{"formula": "zirconium titanium nitride (Zr4TiN5)", "sg": "I4/m", "xc": "DFT (r2SCAN)", "superconducting gap variation over the Fermi surface (r2SCAN) [%]": 43, "coherence length ξ of the defect-free superconductor calculated with the r2SCAN functional [nm]": 35, "λL (clean limit, r2SCAN) [nm]": 37, "twice the first moment of the Eliashberg function α²F(ω) in r2SCAN [meV²]": 1161, "logarithmically averaged phonon energy ħω_log [meV]": 24.2}